{"formula": "BaMg2RhH8", "sg": "P4_2/mmc, no. 131", "xc": "r2SCAN", "mass that the first step gives off as H2 [%]": 0.11}